Calculated properties

* NaSnMoF6 [P-31c]: r²SCAN+U N_V (300 K) 5.6e+19 cm^-3, energy separation to the next valence band of the same spin 0.31 eV, ΔE to VB top of opposite spin 0.82 eV
* Rb₇Fe₂O₈ [P2₁/c]: r²SCAN+U N_V (300 K) 6.5e+20 cm^-3, energy separation to the next valence band of the same spin 0.00 eV, ΔE to VB top of opposite spin 0.71 eV